First-principles data

[r²SCAN+U] monoclinic UAg3Cl2F6 in No. 12: mean atoms-in-molecules (AIM) basin volume for Ag = 22.6 Å3, mean atoms-in-molecules (AIM) basin volume for U = 15.5 Å3, mean atoms-in-molecules (AIM) basin volume for Cl = 29.9 Å3, mean atoms-in-molecules (AIM) basin volume for F = 15.6 Å3
[r²SCAN+rVV10 with HSE06 band edges] R-3m RbSmS2(10-14) on Pnma AlO2H(100) (remark: 4f levels left out): VBO (RbSmS2 − AlO2H) = 2.67 eV, CBO (RbSmS2 − AlO2H) = -2.09 eV
[r²SCAN+U] MnVO3 in P-1: V/N = 10.6 A^3/atom
[r²SCAN+rVV10 with HSE06 band edges] Pmn21 Ag3PSe4(010) on Pmn21 Cu2HgSiSe4(010): VBO (Ag3PSe4 − Cu2HgSiSe4) = -0.10 eV, CBO (Ag3PSe4 − Cu2HgSiSe4) = 0.19 eV
[DFT (r2SCAN)] monoclinic PbSrGeO5 in No. 15: electron band mass = 0.41 mₑ
[DFT (r2SCAN)] monoclinic Al2ZnAg in No. 10: ε″ (interband, 3 eV) = 12, ε″ (interband, 5 eV) = 2.6
[DFT (r2SCAN)] Fe5B6 in Cmmm: volume-specific absorption cross-section σ_abs/V of a small sphere in H₂O (400–700 nm) = 15 μm²/μm³, volume-specific absorption cross-section σ_abs/V of a small sphere in H₂O (700–1350 nm) = 6.6 μm²/μm³
[r²SCAN+rVV10] Tl2BaCaI6 in R3: enthalpy of formation = -1.41 eV atom⁻¹